Crystal, Symmetry, System, Functional, Remark, Result, experimental value
tetragonal molybdenum monoboride (MoB), I4₁/amd, +2.25% shear deformation between [110] and [001], PBEsol+DMFT, -, electronic heat capacity coefficient γ 1.686 mJ/(mol K²), unstrained MoB (phase not stated): Sommerfeld coefficient = 2.32 mJ/(mol K²)
hexagonal ordered Ti₀.₅Zr₀.₅B₂, P6/mmm, -, r2SCAN, -, entropy at 298.15 K 31.83 J/(mol K), -
amorphous Ge₃₇Sb₁₉Se₄₄, -, -, r²SCAN+rVV10, a learned potential made the glass, vibrational entropy at 300 K 4.96 k_B per atom; zero-point energy 25.4 meV/atom, -
VMnGa, P63/mmc, -, r2SCAN, -, energy above hull 18 meV/atom; cohesive energy 3.87 eV/atom; states at Fermi level 0.57 per eV per atom; unenhanced Sommerfeld coefficient 4.02 mJ/(mol K²); density 6.83 g/cm³, -